Computed values

crystal; symmetry; functional; remark; total magnetic moment [μB/formula unit]
orthorhombic iridium diboride (IrB2); Pmmn; r2SCAN meta-GGA; -; 0.00
monoclinic TlPd8Te2; C2/m; r2SCAN meta-GGA; -; 0.00
cubic Ti2FeS4; F-43m; DFT (PBEsol); -; 0.00
rhombohedral Al3LuS6; R3m; HSE06+D3; -; 0.00
cattierite (cobalt disulfide); -; r²SCAN+rVV10; -; 1.00
triclinic Nb3Ba2RbO10; P1; HSE06 hybrid DFT; -; 0.00
MnAs; Pnma; HSEsol; -; 3.0
rhombohedral Cd4Te3S; R3m; r²SCAN+rVV10; -; 0.00
tetragonal SnIn2MgN4; I-42m; r2SCAN meta-GGA; -; 0.00
olivine-type Ca2SiSe4; -; r²SCAN+rVV10; -; 0.00
Sr2AsH; R-3m; DFT (PBE); -; 0.00
Sc4CO; Imma; r2SCAN meta-GGA; -; 0.00
monoclinic Bi3In2Ba2; C2/m; r²SCAN+rVV10; -; 0.00
cubic AgBa2SbO6; Fm-3m; r2SCAN meta-GGA; the magnetic order is undecided; 0.00
LiCu2Sb; I4/mmm; r2SCAN meta-GGA; -; 0.00
monoclinic Tl4In4BH4I7; Pm; r²SCAN+rVV10; -; 0.00
monoclinic Hg2MnTe3; Cm; HSEsol; -; 0.00
NaBH4; R3m; r2SCAN meta-GGA; -; 0.00
tetragonal GaCo2Ir2Mn2Si; P-4m2; HSE06 hybrid DFT; -; 9.61
monoclinic MgPbRb2Br6; C2/m; r²SCAN+rVV10; -; 0.00
HfZr2O6; P42/nmc; r2SCAN meta-GGA; -; 0.00
orthorhombic Zn4Pd5Sr2; Fmmm; r2SCAN meta-GGA; -; 0.00
monoclinic Ti5TlTe3; Cm; DFT (PBEsol); -; 0.00
tetragonal Co3Ir4V; I4/mmm; DFT-LDA; another spin order may be lower; 2.38
monoclinic LiUO5B; P21/c; r²SCAN+rVV10; -; 0.00
triclinic Ac8As8O25; P1; r2SCAN meta-GGA; -; 0.00
trigonal Cu2MgCaAs2; P-3m1; r2SCAN meta-GGA; -; 0.00
cubic Sc3SiC; Pm-3m; r2SCAN meta-GGA; -; 0.00
hexagonal Bi3Ca5; P63/mcm; r²SCAN+rVV10; the magnetic order is undecided; 0.93
orthorhombic VScLiO4; Imma; r²SCAN+U; -; 0.00
monoclinic TaHf15Ge16; Cm; r2SCAN meta-GGA; -; 0.00
cubic InPt4Eu; F-43m; r2SCAN meta-GGA; -; 6.68